Calculated properties

## CdH2S2O8 [P2_1/c]
r2SCAN+rVV10 results
E above hull: 0.0 meV/atom
cohesive energy: 4.09 eV atom⁻¹
calculated density: 3.50 g/cm^3

## KCdO3C3N3 [Pnma]
r2SCAN + SOC results
bandgap (r2SCAN, SOC included): 4.75 eV